Task: estimate the MACE-MPA-0 (machine-learned potential) result for Y4Hf3Ge3O18 (Cm).
Answer: volume of the unit cell (56 atoms) 726.2 Å³

Task: estimate the MACE-MPA-0 (machine-learned potential) result for HfWV2O8 (Pmmm).
Answer: volume of the unit cell 140.2 Å³ and number of formula units Z 1